Mn3Co20B6 [Fm-3m] / GGA-PBEsol / mean spin polarisation of the phonon-limited current 43 % / largest phonon-limited transport spin polarisation along any direction 43 % / magnitude of the mean phonon-limited current spin polarization 43 % / e-ph-limited resistivity at room temperature, minimised over current direction 138.71 micro-ohm cm